Computed values

At the PBE level, wurtzite GaN [P63mc] shows a unit cell volume of 47.00 Å³ and a number of formula units Z of 2. At the r2SCAN level, In3TeIS [P3m1] shows a unit cell volume (Z = 1) of 186.6 Å³ and a volume per atom of 31.10 Å³. At the PBEsol level, B4N2AsP [Pm] shows a unit cell volume of 73.47 Å³ and a number of atoms in the cell of 8. According to PET-OMat-S (machine-learned potential), fluorite-type CuAl2 has a cell volume of 192.3 Å³ and a number of atoms in the cell of 12.